Simulation summary

With HSEsol, we obtain for Cl₂HgYb (P-3m1, no. 164) a total magnetic moment of 0.00 μB/formula unit.